Calculated properties

Crystal; Space group; Theory; Lowest plasma frequency of any direction [eV]; Highest plasma frequency of any direction [eV]; Plasma frequency along a [eV]; Plasma frequency along b [eV]; Plasma frequency along c [eV]; Root-mean-square Fermi velocity [10⁵ m/s]
La8Ti3W13O51; P3m1, no. 156; r2SCAN meta-GGA; 0.04; 3.35; 3.35; 3.35; 0.04; 5.21